DFT results

compound, symmetry, case, method, magnetic moment [μB per atom]
Ti2PdAl, "Cmmm, orthorhombic", -, DFT (r2SCAN), 0.00
GdNi4Au, "F-43m, cubic", -, DFT (r2SCAN), 0.93
UPt2Sn, "P6_3/mmc, hexagonal", -, DFT (PBEsol), 0.34
Na2ZnCoF6, "P2_1/c, monoclinic", -, r2SCAN+U, 0.00
B2 MnRh, -, "+2.4% biaxial strain in the (110) plane, other dimensions held", SCAN+rVV10, 2.10
TaCoRhIr, "Pmmm, orthorhombic", -, DFT (r2SCAN), 0.00
Cu4GaAl3(SO4)8, "C2/m, monoclinic", -, r2SCANh, 0.00
Fe5CoAl6, P2/m, -, DFT (r2SCAN), 0.00